Computed values

When monoclinic Bi2MgMnO6 in P21/c, #14 is calculated with r2SCAN+U, the unit-cell volume (Z = 2) is 233.4 Å³ and the volume per atom is 11.67 Å³.
When tetragonal Er2PdAg in P4/mmm, #123 is calculated with HSE (remark: doubtful), the cell volume (4 atoms) is 89.30 Å³.